DFT results

Q: What does ensemble Monte Carlo (on r²SCAN's valleys corrected by HSE06) give for NaAs in P21/c, monoclinic (remark: with couplings borrowed from higher states)?
A: The relative decrease in electron velocity between the peak-velocity field and twice that field is 15 %, the peak drift velocity v_p of electrons is 0.65 10⁷ cm/s, the field required for 90% of maximum electron velocity is 42 kV/cm, the Monte Carlo electron mobility along the field is 210 cm² V⁻¹ s⁻¹, the average energy per electron in an electric field of 100 kV/cm is 0.204 eV and the mean electron velocity over the first 50 nm of travel (E = 100 kV/cm) is 0.80 10⁷ cm/s.